at 0 K, r²SCAN predicts that GaPSe₄ (No. 82) has a largest clamped Pockels coefficient r of 6.49 pm/V, a largest clamped n³r over the permittivity along the field of 11.83 pm/V and a clamped n³r in the best direction of 104.3 pm/V.
at 0 K, r²SCAN gives K3TaNb2O6(BO3)2 (Cm) a largest clamped Pockels coefficient r of 50.33 pm/V, a clamped n³r in the best direction of 422.2 pm/V and a largest clamped n³r over the permittivity along the field of 5.93 pm/V.
at 0 K, r²SCAN gives CaCd₂Se₃ (calcium cadmium selenide) (No. 9) a largest clamped Pockels coefficient r of 4.76 pm/V, a largest clamped n³r over the permittivity along the field of 6.77 pm/V and a clamped n³r in the best direction of 57.8 pm/V.